{"formula": "SrCaCd2Sn2", "sg": "P3m1", "xc": "r²SCAN", "unit-cell volume [Å³]": 167.2, "number of formula units Z": 1}
{"formula": "HgNaKTe2", "sg": "I-4m2", "xc": "PET-OMat-S (machine-learned potential)", "unit cell volume (Z = 2) [Å³]": 347.6}
{"formula": "Cu4ScLu", "sg": "F-43m", "xc": "r²SCAN", "volume of the conventional unit cell (Z = 4) [Å³]": 368.2, "volume per atom [Å³]": 15.34}
{"formula": "NiNb2", "sg": "I4/mcm", "xc": "AM05", "unit cell volume (Z = 4) [Å³]": 183.9}
{"formula": "TaTl3S4", "sg": "I-43m", "xc": "SCAN", "unit cell volume (Z = 2) [Å³]": 458.1}
{"formula": "Kr (krypton)", "sg": "P63/mmc", "xc": "HSE06+D3", "remark": "doubtful: two programs disagree under rev-vdW-DF2", "cell volume [Å³]": 111.5, "number of atoms in the cell": 2}
{"formula": "WZr2SnS8", "sg": "C2/m", "xc": "GGA-PBEsol", "unit cell volume (Z = 2) [Å³]": 537.0}
{"formula": "K2NiF4-type calcium orthogermanate", "xc": "HSE", "unit cell volume (14 atoms) [Å³]": 162.8}
{"formula": "Ti6AgIn5", "sg": "Cmmm", "xc": "r²SCAN", "unit-cell volume [Å³]": 455.5, "number of formula units Z": 2, "volume per atom [Å³]": 18.98}
{"formula": "cubic nickel monoxide", "xc": "r2SCANh", "unit cell volume (8 atoms) [Å³]": 72.08, "volume per atom [Å³]": 9.010}
{"formula": "hcp tin", "sg": "P63/mmc", "xc": "MS0", "cell volume V [Å³]": 52.06, "number of atoms in the cell": 2}
{"formula": "ordered Si0.5Sn0.5", "sg": "R-3m", "xc": "GGA-PBEsol", "conventional cell volume (hexagonal axes) [Å³]": 320.3, "number of atoms in the cell": 12}
{"formula": "Zr2O9As2", "sg": "C2/m", "xc": "r²SCAN", "cell volume V [Å³]": 743.6, "number of atoms in the cell": 52}
{"formula": "Tl2CdSnSe4", "sg": "I-42m", "xc": "HSEsol", "conventional cell volume (16 atoms) [Å³]": 437.9}
{"formula": "Al2Ge4O11", "sg": "P-1", "xc": "r2SCAN+D3(BJ)", "cell volume [Å³]": 228.5, "number of formula units Z": 1}
{"formula": "Li3Al3Te2O12", "sg": "R3", "xc": "r²SCAN", "unit-cell volume (hexagonal axes) [Å³]": 564.0, "number of atoms in the cell": 60}
{"formula": "bcc molybdenum", "xc": "SCAN", "cell volume V [Å³]": 31.09, "number of atoms in the cell": 2}
{"formula": "Ir4Sc2Mg2B", "sg": "I4/mmm", "xc": "HSE", "conventional cell volume (18 atoms) [Å³]": 271.2}
{"formula": "TaNCl", "sg": "Pmmn", "xc": "r²SCAN", "unit cell volume [Å³]": 110.2, "number of formula units Z": 2, "volume per atom [Å³]": 18.37}
{"formula": "GaLaSi", "sg": "C2/m", "xc": "SG4", "cell volume (12 atoms) [Å³]": 254.4}
{"formula": "ZnCaPH", "sg": "P63mc", "xc": "MACE-MPA-0 (machine-learned potential)", "unit-cell volume (8 atoms) [Å³]": 134.1, "volume per atom [Å³]": 16.77}
{"formula": "Na2Co(H2P2O7)2·4H2O", "sg": "P21/m", "xc": "r2SCAN+U+rVV10", "unit-cell volume (Z = 2) [Å³]": 745.2}
{"formula": "NbAl3O7", "sg": "Pnma", "xc": "GGA-PBEsol", "cell volume V [Å³]": 552.5, "number of formula units Z": 4, "volume per atom [Å³]": 12.56}
{"formula": "Au3Zn", "sg": "Pm-3m", "xc": "optB88-vdW", "volume of the unit cell (Z = 1) [Å³]": 69.41}